We ran r²SCAN on Ti5Sn2 (C2/m) and found that its average Bader volume of Ti is 14.6 Å³ and its average Bader volume of Sn is 27.3 Å³.
We ran r2SCAN+rVV10 on InK2NaP2 (No. 72) and found that its average Bader volume of K is 23.7 Å³, its average Bader volume of Na is 9.7 Å³, its average Bader volume of In is 20.6 Å³ and its average Bader volume of P is 41.8 Å³.
We ran r²SCAN on TlCr(SeO4)2 (P-3) and found that its average Bader volume of Tl is 30.9 Å³, its average Bader volume of Cr is 7.6 Å³, its average Bader volume of Se is 8.3 Å³ and its average Bader volume of O is 15.3 Å³.
When AuBr8Cu2 (No. 12) is calculated with r2SCAN+U+rVV10, the average Bader volume of Cu is 15.3 Å³, the average Bader volume of Au is 21.0 Å³ and the average Bader volume of Br is 34.1 Å³.
We ran r²SCAN on CS5Zr5 (No. 12) and found that its average Bader volume of Zr is 13.4 Å³, its average Bader volume of C is 15.7 Å³ and its average Bader volume of S is 23.9 Å³.
When AgAu2Mg5 (No. 55) is calculated with r²SCAN, the average Bader volume of Mg is 6.6 Å³, the average Bader volume of Ag is 35.5 Å³ and the average Bader volume of Au is 39.5 Å³.
When Ag7Ca2In12 (No. 174) is calculated with r²SCAN, the average Bader volume of Ca is 16.3 Å³, the average Bader volume of Ag is 24.3 Å³ and the average Bader volume of In is 23.9 Å³.
We ran r2SCAN+rVV10 on AsBi3La8Te4 (No. 166) and found that its average Bader volume of La is 24.8 Å³, its average Bader volume of Bi is 45.3 Å³, its average Bader volume of As is 38.0 Å³ and its average Bader volume of Te is 43.9 Å³.
When K2MoNa2O12W3 (No. 38) is calculated with r2SCAN+U, the average Bader volume of K is 15.2 Å³, the average Bader volume of Na is 8.7 Å³, the average Bader volume of W is 9.1 Å³, the average Bader volume of Mo is 10.5 Å³ and the average Bader volume of O is 13.1 Å³.
When InSn3Se4 (P4/mmm) is calculated with r2SCAN+rVV10, the average Bader volume of In is 21.9 Å³, the average Bader volume of Sn is 23.2 Å³ and the average Bader volume of Se is 29.8 Å³.
We ran r²SCAN on Ag2PdY8 (No. 12) and found that its average Bader volume of Y is 22.4 Å³, its average Bader volume of Pd is 43.0 Å³ and its average Bader volume of Ag is 41.0 Å³.
We ran r2SCAN+rVV10 on bismuthyl nitrate (No. 54) and found that its average Bader volume of Bi is 17.0 Å³, its average Bader volume of N is 5.3 Å³ and its average Bader volume of O is 12.7 Å³.
When BiC2SnTi4 (No. 187) is calculated with r²SCAN, the average Bader volume of Ti is 10.1 Å³, the average Bader volume of Sn is 26.8 Å³, the average Bader volume of C is 14.4 Å³ and the average Bader volume of Bi is 27.7 Å³.
We ran r2SCAN+U on nickel(III) fluoride (No. 148) and found that its average Bader volume of Ni is 7.2 Å³ and its average Bader volume of F is 11.9 Å³.
We ran r2SCAN+rVV10 on AcBr6NaTl2 (No. 14) and found that its average Bader volume of Na is 9.5 Å³, its average Bader volume of Tl is 32.1 Å³, its average Bader volume of Ac is 25.1 Å³ and its average Bader volume of Br is 41.0 Å³.
We ran r2SCAN+rVV10 on Br6KRuTl (No. 163) and found that its average Bader volume of K is 21.7 Å³, its average Bader volume of Tl is 23.0 Å³, its average Bader volume of Ru is 14.9 Å³ and its average Bader volume of Br is 37.3 Å³.
When Te8VZr3 (No. 12) is calculated with r2SCAN+rVV10, the average Bader volume of Zr is 14.8 Å³, the average Bader volume of V is 12.2 Å³ and the average Bader volume of Te is 39.1 Å³.
We ran r²SCAN on As2InO7Rb (No. 2) and found that its average Bader volume of Rb is 26.4 Å³, its average Bader volume of In is 11.6 Å³, its average Bader volume of As is 7.9 Å³ and its average Bader volume of O is 16.6 Å³.
When Cs2Cu2PaSe4 (C2/m) is calculated with r2SCAN+rVV10, the average Bader volume of Cs is 35.9 Å³, the average Bader volume of Cu is 14.6 Å³, the average Bader volume of Pa is 21.1 Å³ and the average Bader volume of Se is 32.0 Å³.
We ran r²SCAN on CeCo4B4-type erbium rhodium boride and found that its average Bader volume of Er is 13.7 Å³, its average Bader volume of Rh is 14.7 Å³ and its average Bader volume of B is 7.7 Å³.
We ran r2SCAN+rVV10 on C11H7Br2N5O6 (P-1) and found that its average Bader volume of C is 8.5 Å³, its average Bader volume of H is 4.1 Å³, its average Bader volume of O is 16.4 Å³, its average Bader volume of N is 12.2 Å³ and its average Bader volume of Br is 35.8 Å³.
We ran r2SCAN+rVV10 on K2SeCl4 (I4/mmm) and found that its average Bader volume of K is 20.6 Å³, its average Bader volume of Se is 27.9 Å³ and its average Bader volume of Cl is 31.9 Å³.
We ran r2SCAN+rVV10 on B3CeH30N6 (No. 18) and found that its average Bader volume of N is 15.4 Å³, its average Bader volume of H is 6.4 Å³, its average Bader volume of Ce is 18.0 Å³ and its average Bader volume of B is 3.7 Å³.
We ran r²SCAN on BaCd4Eu (No. 191) and found that its average Bader volume of Ba is 32.1 Å³, its average Bader volume of Eu is 21.9 Å³ and its average Bader volume of Cd is 31.7 Å³.
We ran r²SCAN on Ag2Au8Nb (No. 12) and found that its average Bader volume of Nb is 13.2 Å³, its average Bader volume of Ag is 15.6 Å³ and its average Bader volume of Au is 18.4 Å³.
We ran r²SCAN on Ni12Ti3V (No. 123) and found that its average Bader volume of Ti is 8.8 Å³, its average Bader volume of V is 9.4 Å³ and its average Bader volume of Ni is 12.1 Å³.
We ran r2SCAN+rVV10 on Br4Cl2PdRb2 (No. 139) and found that its average Bader volume of Rb is 27.0 Å³, its average Bader volume of Pd is 13.6 Å³, its average Bader volume of Br is 33.7 Å³ and its average Bader volume of Cl is 29.6 Å³.
We ran r²SCAN on Cu4Pt7Rh (No. 164) and found that its average Bader volume of Rh is 13.8 Å³, its average Bader volume of Pt is 16.0 Å³ and its average Bader volume of Cu is 10.8 Å³.
When Br5CdCs2Li (No. 36) is calculated with r2SCAN+rVV10, the average Bader volume of Cs is 37.9 Å³, the average Bader volume of Li is 3.9 Å³, the average Bader volume of Cd is 17.7 Å³ and the average Bader volume of Br is 41.4 Å³.
We ran r²SCAN on AlBiCo2Nb2 (No. 122) and found that its average Bader volume of Nb is 15.9 Å³, its average Bader volume of Co is 19.1 Å³, its average Bader volume of Al is 8.3 Å³ and its average Bader volume of Bi is 24.1 Å³.
When CrPdRb2S4 (No. 70) is calculated with r2SCAN+rVV10, the average Bader volume of Rb is 26.8 Å³, the average Bader volume of Pd is 20.3 Å³, the average Bader volume of Cr is 9.7 Å³ and the average Bader volume of S is 30.5 Å³.
When CsKS2SiTe (No. 12) is calculated with r2SCAN+rVV10, the average Bader volume of Cs is 38.8 Å³, the average Bader volume of K is 23.5 Å³, the average Bader volume of Si is 8.8 Å³, the average Bader volume of Te is 53.1 Å³ and the average Bader volume of S is 37.3 Å³.